Computed values

| formula | symmetry | theory | result |
|---|---|---|---|
| LiNbO3-type zinc metagermanate | R3c, no. 161 | r²SCAN+D3(BJ)-ATM | conventional cell volume (hexagonal axes) 282.8 Å³; number of formula units Z 6 |
| SrCu3Si2 | C2/m, no. 12 | r2SCAN | conventional cell volume 400.3 Å³; number of atoms in the cell 24 |
| Sb4Ga3P5As2 | R3m, no. 160 | PW91 | conventional cell volume (hexagonal axes) 1198 Å³; number of atoms in the cell 42 |
| In2Ga4N4SbAs | C2 | PBEsol | conventional cell volume 432.9 Å³; number of formula units Z 2 |
| Sr4AuCd3 | P4/mmm, no. 123 | r2SCAN | conventional cell volume (Z = 1) 251.3 Å³ |
| AgZnCdTlS4 | Aem2, no. 39 | HSE06 | conventional cell volume (32 atoms) 770.5 Å³ |
| Ca2PbS3 | P-3m1, no. 164 | r²SCAN+rVV10 | conventional cell volume 288.2 Å³; number of atoms in the cell 12 |
| Y2TiCo2 | Immm, no. 71 | r2SCAN | conventional cell volume (Z = 2) 193.4 Å³ |